Calculated properties

At the PBEsol+DMFT level, Mn$_7$Ni (Pmmm) (biaxially strained by +4.5% in the (001) plane) shows an electronic heat capacity coefficient of 71.008 mJ/(mol K²). According to PBEsol+DMFT, HfZr2Ni4Ge4 (Immm) (+0.5% uniaxial strain along [100]) has an electronic heat capacity coefficient of 11.37 mJ/(mol K²). At the PBEsol+DMFT level, the (0001) Rh$_2$In$_3$ surface (P-3m1) (5.5 Å thin film) shows an electronic heat capacity coefficient of 5.160 mJ/(mol K²). At the PBEsol+DMFT level, B19 TiPt shows an electronic heat capacity coefficient of 5.730 mJ/(mol K²). At the PBEsol+DMFT level, Nb$_2$Mn$_2$Ru$_2$AlGa (P-4m2) shows an electronic heat capacity coefficient of 47.640 mJ/(mol K²). According to PBEsol+DMFT, WRuAl$_2$ (Cmcm) has an electronic heat capacity coefficient of 8.224 mJ/(mol K²). According to PBEsol+DMFT, NiRhAl$_2$ (Fm-3m) has an electronic heat capacity coefficient of 6.120 mJ/(mol K²). According to PBEsol+DMFT, CoPt (R-3m) (P = 10 GPa) has an electronic heat capacity coefficient of 39.50 mJ/(mol K²). At the PBEsol+DMFT level, the (0001) surface of CoPt2Al4 (R-3m) (6.8 Å film) shows an electronic heat capacity coefficient of 5.215 mJ/(mol K²). At the PBEsol+DMFT level, the (010) Y$_2$Rh$_2$In surface (Immm) (5.8 Å thin film) shows an electronic heat capacity coefficient of 8.315 mJ/(mol K²). At the PBEsol+DMFT level, the (001) Pt$_8$Ni surface (I4/mmm) (5.8 Å thin film) shows an electronic heat capacity coefficient of 48.258 mJ/(mol K²). At the PBEsol+DMFT level, the (101) surface of LaCoSb2 (P4/nmm) (4.0 Å film) shows an electronic heat capacity coefficient of 13.668 mJ/(mol K²). At the PBEsol+DMFT level, the (001) iron chromium sulfide surface (FeCr2S4) (C2/m) (5.1 Å thin film) shows an electronic heat capacity coefficient of 11.480 mJ/(mol K²). At the PBEsol+DMFT level, Hf$_2$NbC$_2$N (I4mm) shows an electronic heat capacity coefficient of 4.182 mJ/(mol K²). According to PBEsol+DMFT, MnFe3Co2Ni2 (Amm2) (at 10 GPa) has an electronic heat capacity coefficient of 117.12 mJ/(mol K²). According to PBEsol+DMFT, Sc$_3$VCo$_4$ (P4/mmm) has an electronic heat capacity coefficient of 22.112 mJ/(mol K²). At the PBEsol+DMFT level, Mo$_2$NiGa (F-43m) (cell parameters taken from Fe$_2$NiGa) shows an electronic heat capacity coefficient of 11.700 mJ/(mol K²). According to PBEsol+DMFT, Ti$_2$GaAl (Fm-3m) (cell parameters taken from Sc$_2$GaAl) has an electronic heat capacity coefficient of 24.100 mJ/(mol K²). At the PBEsol+DMFT level, Ba$_3$Ta$_2$TiO$_9$ (P-3m1) shows an electronic heat capacity coefficient of 15.06 mJ/(mol K²). At the PBEsol+DMFT level, V$_2$FePt$_3$ (Cmmm) (remark: not the ground state) shows an electronic heat capacity coefficient of 42.300 mJ/(mol K²). At the PBEsol+DMFT level, Hf$_2$NbAl (P4/mmm) shows an electronic heat capacity coefficient of 15.096 mJ/(mol K²). At the PBEsol+DMFT level, L12 Ni$_3$Ge shows an electronic heat capacity coefficient of 7.836 mJ/(mol K²). At the PBEsol+DMFT level, Co$_2$Pt (Cmcm) (under uniaxial strain of -3.6% in the [100] direction, other dimensions fixed) shows an electronic heat capacity coefficient of 44.70 mJ/(mol K²). According to PBEsol+DMFT, the (100) CoAlGe surface (P4/nmm) (5.8 Å thin film) has an electronic heat capacity coefficient of 11.424 mJ/(mol K²). At the PBEsol+DMFT level, NiReS$_4$ (Cmmm) shows an electronic heat capacity coefficient of 10.176 mJ/(mol K²). At the PBEsol+DMFT level, Lu$_3$NiAl$_3$Ge$_2$ (P-62m) shows an electronic heat capacity coefficient of 8.433 mJ/(mol K²). At the PBEsol+DMFT level, Mn3Cu (Pmmn) (-1.5% uniaxial strain along [001]) shows an electronic heat capacity coefficient of 24.292 mJ/(mol K²). According to PBEsol+DMFT, divanadium phosphide (V2P) (I4/mcm) has an electronic heat capacity coefficient of 9.582 mJ/(mol K²). At the PBEsol+DMFT level, L12 PtNi$_3$ shows an electronic heat capacity coefficient of 40.48 mJ/(mol K²). According to PBEsol+DMFT, NbRuCo$_4$ (F-43m) has an electronic heat capacity coefficient of 74.88 mJ/(mol K²). According to PBEsol+DMFT, the (001) surface of Pd2Ni (I4/mmm) (10.9 Å film) has an electronic heat capacity coefficient of 36.84 mJ/(mol K²). At the PBEsol+DMFT level, La$_3$Ni$_2$N$_3$P$_2$ (I4/mmm) shows an electronic heat capacity coefficient of 5.31 mJ/(mol K²).